Calculated properties

HSEsol predicts that rhombohedral Ge5Te6 (R-3m, rhombohedral) has a unit-cell volume (hexagonal axes) of 869.9 Å³ and a number of formula units Z of 3.

r2SCAN meta-GGA gives rhombohedral NiSi64 (R-3m, rhombohedral) a unit cell volume (hexagonal axes, 195 atoms) of 3888 Å³.

TM predicts that LuVN2 (P63/mmc) has a cell volume V (8 atoms) of 85.00 Å³ and a volume per atom of 10.63 Å³.

DFT (PBEsol) predicts that CdHg2Zn2Te5 (R3m) has a unit-cell volume (hexagonal axes, 30 atoms) of 951.7 Å³.